Calculated properties

| crystal | space group | method | remark | result |
|---|---|---|---|---|
| RbAu2In3 | No. 164 | r2SCAN meta-GGA | - | volume of the conventional unit cell (Z = 2) 361.0 Å³ |
| trirutile-type LiV2F6 | - | r2SCAN+U | - | volume of the conventional unit cell (18 atoms) 202.0 Å³ |
| YScPd2 | No. 225 | r2SCAN meta-GGA | - | volume of the conventional unit cell (Z = 4) 315.0 Å³ |
| KBiZr2O6 | No. 146 | MACE-MPA-0 (machine-learned potential) | - | volume of the conventional unit cell (hexagonal axes, Z = 3) 446.3 Å³ |
| HfSiO4 | No. 216 | PET-MAD-S 1.6 (machine-learned potential) | - | volume of the conventional unit cell (24 atoms) 549.5 Å³; volume per atom 22.89 Å³ |
| WP | No. 109 | r2SCAN meta-GGA | - | volume of the conventional unit cell 346.8 Å³; number of formula units Z 12 |
| Ag3Au12Zn | P4/mmm | r2SCAN meta-GGA | - | volume of the conventional unit cell (Z = 1) 275.7 Å³ |
| Ba3Sn2Te7 | No. 139 | DFT (PBEsol) | - | volume of the conventional unit cell 868.9 Å³; number of formula units Z 2 |
| Hf3Si2 | No. 127 | HSE06 hybrid DFT | - | volume of the conventional unit cell (Z = 2) 180.7 Å³ |
| ScMnO3 | No. 14 | r2SCAN meta-GGA | not the ground state | volume of the conventional unit cell 208.6 Å³; number of atoms in the cell 20 |
| KBaBO3 | No. 12 | r2SCAN meta-GGA | - | volume of the conventional unit cell (Z = 4) 370.3 Å³ |
| WMo3 | P4/nmm | rSCAN | - | volume of the conventional unit cell 125.9 Å³; number of atoms in the cell 8 |
| TiNbFe4 | No. 156 | DFT (PBE) | - | volume of the conventional unit cell 154.9 Å³; number of atoms in the cell 12 |
| Cu13Fe2Ge2S16 | No. 215 | r2SCAN meta-GGA | - | volume of the conventional unit cell (66 atoms) 1156 Å³ |
| Na2NiV2O4F6·2H2O | No. 14 | r2SCAN+U | - | volume of the conventional unit cell 436.4 Å³; number of atoms in the cell 42 |
| Y5In2O | Pnma | r2SCAN+rVV10 | - | volume of the conventional unit cell (32 atoms) 804.8 Å³ |
| SrMgZn2H8 | No. 65 | PET-MAD-S 1.6+D3(BJ) (machine-learned potential) | - | volume of the conventional unit cell 254.5 Å³; number of formula units Z 2; volume per atom 10.60 Å³ |
| HgCd3S3Te | No. 8 | SevenNet-l3i5 (machine-learned potential) | - | volume of the conventional unit cell 460.0 Å³; number of atoms in the cell 16; volume per atom 28.75 Å³ |
| Ba7SrO8 | No. 187 | DFT (PBEsol) | - | volume of the conventional unit cell (16 atoms) 311.5 Å³ |
| Rb2PbSe2O8 | R-3m | MACE-MPA-0 (machine-learned potential) | - | volume of the conventional unit cell (hexagonal axes) 685.4 Å³; number of atoms in the cell 39 |
| Ca3BPO3 | No. 194 | MACE-MPA-0+D3(BJ) (machine-learned potential) | - | volume of the conventional unit cell 252.5 Å³; number of atoms in the cell 16 |
| NdO2 | No. 12 | r2SCAN meta-GGA | - | volume of the conventional unit cell (12 atoms) 172.1 Å³ |
| Ru4RhPdAg6Zn3Ge2Si | No. 99 | DFT (PBEsol) | - | volume of the conventional unit cell 259.2 Å³; number of formula units Z 1 |
| Fe9Al2Ga | No. 71 | DFT (PBEsol) | - | volume of the conventional unit cell 272.5 Å³; number of formula units Z 2; volume per atom 11.35 Å³ |
| In2Se3 | No. 160 | r2SCAN meta-GGA | - | volume of the conventional unit cell (hexagonal axes) 424.8 Å³; number of formula units Z 3 |
| Ga4PBi2Sb | I-42m | PET-MAD-S 1.6 (machine-learned potential) | - | volume of the conventional unit cell 446.9 Å³; number of formula units Z 2; volume per atom 27.93 Å³ |
| MgPt6Ag | No. 225 | r2SCAN meta-GGA | - | volume of the conventional unit cell (32 atoms) 494.2 Å³; volume per atom 15.44 Å³ |
| Ni2Ge | No. 194 | DFT (PBE) | - | volume of the conventional unit cell 71.59 Å³; number of atoms in the cell 6 |
| Rh2AgCu3 | P4/mmm | SevenNet-0 (machine-learned potential) | - | volume of the conventional unit cell 83.09 Å³; number of atoms in the cell 6 |
| Na3Li3CdI8 | R-3m | r2SCAN+rVV10 | - | volume of the conventional unit cell (hexagonal axes) 1404 Å³; number of formula units Z 3 |
| Li2CdSiSe4 | I-4 | PET-MAD-S 1.6 (machine-learned potential) | - | volume of the conventional unit cell 388.1 Å³; number of formula units Z 2 |
| zinc blende ZnTe | - | DFT (PBEsol) | - | volume of the conventional unit cell 223.2 Å³; number of atoms in the cell 8; volume per atom 27.90 Å³ |